At the HSE06 with spin–orbit coupling level, BaLaCuTeS2 [Cmcm] shows a undoped Seebeck coefficient with scattering by density of states (900 K) of -412 μV/K.
According to hybrid DFT (HSE06), PdCu4Sn [F-43m, cubic] has a lowest optical phonon at the zone centre (negative if imaginary) of 50.74 cm⁻¹.